Calculated properties

Compound	Symmetry	Theory	Conventional cell volume (72 atoms) [Å³]	Volume per atom [Å³]
Ti7Ge16WO48	P1	HSE06 hybrid DFT	933.1	12.96